First-principles data

[r²SCAN] Sc6TeO12 [No. 148], evaluated at temperature T = 300 K: median free path (heat carriers) = 57 nm, median speed (heat carriers) = 4.4 km/s, median lifetime (heat carriers) = 11 ps
[r²SCAN] CoNa3O2 [No. 136] (remark: without LO-TO splitting): highest zone-center phonon = 770 cm⁻¹